Calculated properties

Task: estimate the HISS+SOC result for TiPdPtIn (F-43m, #216).
Answer: unit-cell volume 259.9 Å³ and number of formula units Z 4

Task: estimate the DFT-PBE result for InScN2 (I-42d).
Answer: unit cell volume 248.2 Å³, number of formula units Z 4 and volume per atom 15.51 Å³

Q: What does r2SCAN+U give for trititanium pentaoxide (P21/c, #14)?
A: The cell volume V (32 atoms) is 349.4 Å³.

Task: estimate the DFT-r2SCAN result for Zr4Ru (I4/m, #87).
Answer: conventional cell volume 207.3 Å³ and number of formula units Z 2

Task: estimate the DFT-r2SCAN result for Ta4CoC2 (P-3m1, #164).
Answer: volume of the unit cell (7 atoms) 95.20 Å³

Q: What does DFT-PBEsol give for Ta2NbV3N6 (P-6)?
A: The unit cell volume is 123.9 Å³, the number of formula units Z is 1 and the volume per atom is 10.33 Å³.

Q: What does DFT-PBEsol give for Ta2Nb4As3Bi3 (Cm)?
A: The volume of the unit cell (24 atoms) is 474.3 Å³ and the volume per atom is 19.76 Å³.

Task: estimate the AM05 result for InGaNAs (Pmn21, #31).
Answer: unit cell volume 149.2 Å³, number of formula units Z 2 and volume per atom 18.66 Å³

Q: What does DFT (LDA) give for ZrTaNbN3 (Imm2, #44)?
A: The unit cell volume is 128.9 Å³ and the number of atoms in the cell is 12.

Q: What does PET-OMat-S (machine-learned potential) give for Fe2Mn3Pt2Ni (Amm2, #38) (remark: doubtful: it relaxed to a cell whose proportions differ from the given one's by over 8%)?
A: The unit-cell volume (16 atoms) is 209.2 Å³ and the volume per atom is 13.08 Å³.

Task: estimate the HSE06+D3 result for Ag3InAl2Se6 (I-4).
Answer: unit cell volume 1187 Å³ and number of formula units Z 4

Q: What does DFT-PBEsol give for In2GaAl3Sb3As3 (Cm, #8)?
A: The conventional cell volume (Z = 2) is 661.7 Å³ and the volume per atom is 27.57 Å³.

Task: estimate the r2SCAN+rVV10 result for Ag2ZnSnTe3S (Cm, #8).
Answer: cell volume V 464.8 Å³ and number of formula units Z 2

Q: What does r2SCAN+D3(BJ) give for LuTaSe4 (P2/c)?
A: The unit cell volume (12 atoms) is 288.5 Å³.

Q: What does rigid-ion Morse (force field) give for cubic perovskite CaSnO3 (Pm-3m)?
A: The unit cell volume (Z = 1) is 64.70 Å³.

Task: estimate the r2SCAN+rVV10 result for Cu8Ge3 (C2/m, #12).
Answer: volume of the conventional unit cell (Z = 2) 273.0 Å³

Task: estimate the r2SCAN+U result for nickelous carbonate (R-3c, #167).
Answer: volume of the conventional unit cell (hexagonal axes) 270.3 Å³ and number of atoms in the cell 30

Task: estimate the PET-OMat-S (machine-learned potential) result for PtIn2 (Fm-3m).
Answer: unit cell volume (12 atoms) 270.5 Å³

Q: What does DFT-r2SCAN give for ScCu4ZnGa2 (R-3m, #166)?
A: The conventional cell volume (hexagonal axes) is 337.2 Å³, the number of formula units Z is 3 and the volume per atom is 14.05 Å³.

Q: What does DFT-r2SCAN give for Ba2AgAu (P3m1, #156)?
A: The unit-cell volume is 174.7 Å³ and the number of formula units Z is 1.

Q: What does DFT-PBEsol give for CsAu3Se2 (P-3m1, #164)?
A: The cell volume is 177.8 Å³ and the number of atoms in the cell is 6.

Task: estimate the r2SCAN+rVV10 result for CdPbSe2 (P-6m2, #187).
Answer: unit cell volume (8 atoms) 276.5 Å³

Q: What does r2SCAN+rVV10 give for plutonium(IV) fluoride (Fmmm, #69)?
A: The cell volume (Z = 4) is 250.4 Å³.

Q: What does DFT-PBEsol give for Cu2BiSbS2H4 (Amm2, #38)?
A: The unit cell volume (Z = 2) is 314.2 Å³.

Task: estimate the LAK result for BaCuTeF (P4/nmm).
Answer: unit cell volume (8 atoms) 192.6 Å³

Task: estimate the DFT-PBEsol result for Nb3Cu (Cmmm, #65).
Answer: conventional cell volume (Z = 2) 128.5 Å³ and volume per atom 16.06 Å³

Task: estimate the r2SCAN+rVV10 result for C9H20Br4ClN (I-4, #82).
Answer: volume of the conventional unit cell 761.6 Å³ and number of formula units Z 2

Task: estimate the r2SCAN+rVV10 result for Zr2IBr3 (R3, #146).
Answer: volume of the conventional unit cell (hexagonal axes) 1597 Å³ and number of atoms in the cell 54

Q: What does DFT-HSE06 give for YI3O9 (P21/c, #14) (remark: doubtful: the cell isn't fully relaxed)?
A: The volume of the unit cell (52 atoms) is 836.5 Å³ and the volume per atom is 16.09 Å³.

Task: estimate the PET-MAD-S 1.6 (machine-learned potential) result for RbBe4P3 (C2/m, #12).
Answer: conventional cell volume 258.5 Å³, number of atoms in the cell 16 and volume per atom 16.16 Å³

Q: What does DFT-r2SCAN give for Gd(OH)2Cl (P21/m, #11)?
A: The volume of the unit cell (Z = 2) is 145.2 Å³.

Q: What does WC give for CsBrF2 (P63/mmc, #194)?
A: The cell volume V (Z = 2) is 251.2 Å³ and the volume per atom is 31.40 Å³.